[DFT (r2SCAN)] Ag2Ba2Na (P4/mbm): wavelength (dip in reflectance) = 510 nm, reflectance (dip in reflectance) = 41 %
[DFT (r2SCAN)] Pt4Ba2Ge3Sb (P-4m2): resistivity times mean free path along worst axis = 70.0 ×10⁻¹⁶ Ω m²
[hybrid DFT (HSE06)] Mg4B6O12S (I-43m): theoretical band gap = 7.29 eV
[DFT (r2SCAN)] BeLiAs (P4/nmm): electron-phonon coupling λ with 0.05 holes per atom in r2SCAN = 0.434, logarithmic mean energy of the phonons that couple with 0.05 holes per atom in r2SCAN = 26.0 meV, superconducting temperature by anisotropic theory with 0.05 holes per atom in r2SCAN = 1.6 K, superconducting temperature with 0.05 holes per atom in r2SCAN = 1.5 K
[r²SCAN+rVV10] C3H7CdNO6 (Pna21): nearest neighbours (N–H) = 1.02 Å, nearest neighbours (H–C) = 1.10 Å, nearest neighbours (C–O) = 1.25 Å, nearest neighbours (Cd–O) = 2.29 Å
[DFT (r2SCAN)] AgSiBO4 (I-4): bulk modulus = 136 GPa
[r²SCAN+rVV10 with HSE06 band edges] ZrSeS/HfS3 vdW heterojunction: electron barrier from the lower sheet into the upper = -0.222 eV
[DFT-PBEsol] LaLiTe2 (P3m1): formation energy = -1.31 eV/atom
[DFT (r2SCAN)] ZrPbSe3 (Amm2): density = 5.949 g/cm³, mean distance to the nearest neighbour = 2.634 Å, lattice constant a = 5.254 Å, lattice constant b = 7.367 Å, lattice constant c = 7.721 Å, mean distance from the Zr site to its 6 nearest neighbours = 2.665 Å
[hybrid DFT (HSE06)] indium phosphite (P63/m): theoretical band gap = 6.61 eV
[rVV10] zirconium trisulfide (P21/m), 2D sheet, 1 layer thick: cleavage energy = 0.39 J/m2
[hybrid DFT (HSE06)] Ir6TiHfSc4 (C2/m), -1% biaxial strain parallel to (100): theoretical band gap = 0.00 eV
[r²SCAN+U] YMn0.5V0.5O3 (Pnma), statistically disordered mixed crystal: formation energy = -3.16 eV/atom
[r²SCAN+rVV10] C18H36Cl4N8O6Pt (P-1): formation energy = -0.26 eV/atom
[DFT (r2SCAN)] FeHf2Sc (Cmcm): elastic constant (C44) = 12.3 GPa, elastic constant (C55) = 51.8 GPa, elastic constant (C66) = 49.9 GPa
[DFT (r2SCAN)] AuPdZr2 (P4/mmm): permittivity at 633 nm (ε1) = -12, permittivity at 633 nm (ε2) = 9.0
[DFT (r2SCAN)] CuAgRb2Te2 (P-6m2): hole mass (harmonic mean over directions) = 0.192 m_e, shear modulus (Hill average) = 16.45 GPa, Young's modulus (Hill average) = 41.33 GPa, elastic constant C11 = 70.15 GPa, elastic constant C12 = 31.35 GPa
[r²SCAN shifted to the HSE06 gap + spin-orbit coupling] BiLuO3 (Pnma): refractive index at long wavelengths = 2.32, electronic permittivity = 5.40, refractive index at 589 nm = 2.43, birefringence at long wavelengths = 0.083, birefringence at 589 nm = 0.093, Abbe number = 17
[r²SCAN+U+rVV10] CrTa2F12 (P-1): electron mass within layers = 26 m_e, electron density of states mass = 12 m_e, effective density of conduction states at 300 K = 1e+21 per cm³, distance to the next conduction band of its spin = 0.15 eV, distance to the conduction bottom of the other spin = 0.20 eV, hole density of states mass = 18 m_e
[DFT (r2SCAN)] Sn2LiNa3O6 (C2/m): theoretical least direct gap = 3.74 eV, theoretical band gap with spin-orbit coupling = 3.64 eV
[hybrid DFT (HSE06)] Co2Fe3SbP6O24 (P1): theoretical least direct gap = 3.91 eV, theoretical band gap with spin-orbit coupling = 3.79 eV
[DFT (r2SCAN)] MgBa6Si2 (Immm): formation energy = -0.26 eV/atom
[DFT (r2SCAN)] Cs2S2O6 (P63mc): largest longitudinal e = 0.35 C/m², largest longitudinal d = 24.2 pC/N, largest shear d = 19.7 pC/N, size of hydrostatic d = 21.1 pC/N, largest longitudinal g = 373 mV m/N, largest thickness coupling k2 = 12.1 %
[DFT (r2SCAN)] veszelyite (Cu2Zn(PO4)(OH)3·2H2O): nearest neighbours (H–O) = 0.97 Å, nearest neighbours (P–O) = 1.54 Å, nearest neighbours (Cu–O) = 1.93 Å, nearest neighbours (Zn–O) = 1.93 Å